| Formula | Theory | Result |
|---|---|---|
| TiGe2(010) [Fddd] grown on YNi2(111) [Fd-3m] | r2SCAN+rVV10 | ideal work of separation (W_sep) 3.46 J m-2; minimum interfacial distance 2.30 Å; contact potential difference V_CPD 0.96 eV |
| LaB6(111) (calcium hexaboride structure) covered by Ag(111) | r2SCAN+rVV10 | separation work 1.38 J m-2; W_ad (capped at 2γ_metal) 1.38 J m-2; contact angle 84 deg; metal–substrate distance 2.14 Å |